- vertical HgI2/MoSi2N4 heterostructure of monolayers: r2SCAN+rVV10 with HSE06 band edges (remark: this method failed a lab check: barrier for holes) valence band offset ΔEv (positive if lower in the top layer) 0.494 eV
- Y3Sc2Al3O12 in Ia-3d: hybrid DFT (HSE06) calculated minimum direct band gap 6.13 eV; vs expt.: band gap = 6.0 eV (garnet, 298 K)